Simulation summary

## Zr-Al compound ZrAl₃ (Pmmn, No. 59)
r²SCAN results
energy above the ground-state hull: 43 meV/atom
cohesion energy: 4.60 eV/atom
density of states at the Fermi level: 0.30 per eV per atom
band-structure Sommerfeld coefficient γ_band: 2.80 mJ/(mol K²)
crystal density: 4.12 g/cm^3
lab value: ZrAl3 (I4/mmm): density = 4.098 g/cm³ (X-ray density); ZrAl3 (tetragonal, I4/mmm): Sommerfeld coefficient = 2.7 mJ/(mol K²)

## Mg-In compound Mg₅In₆ (P1̄, No. 2)
r²SCAN results
energy above the ground-state hull: 22 meV/atom
cohesion energy: 2.19 eV/atom
density of states at the Fermi level: 0.38 per eV per atom
band-structure Sommerfeld coefficient γ_band: 9.9 mJ/(mol K²)
crystal density: 5.11 g/cm^3